We ran r2SCAN on GdScO3 in P63/mmc and found that its net moment per formula unit is 0.00 μB.